formula	symmetry	method	conventional cell volume (Z = 1) [Å³]
trigonal Pt$_{5}$Ni$_{2}$Ge$_{4}$	P3m1	PBEsol	166.9